First-principles data

According to HSE06, HgAs2O6 in P-31m has a calculated band gap of 2.60 eV.
At the PBEsol level, the (11-20) surface of KIrS2 in R3m (12.9 Å film) shows a surface electron affinity of 3.02 eV.